Calculated properties

NiAs-type CuSn (11-22) surface
functional: the study of adsorption in BEEF-vdW (on RPBE's structures)
BEEF-vdW ensemble uncertainty in the H adsorption energy: 0.08 eV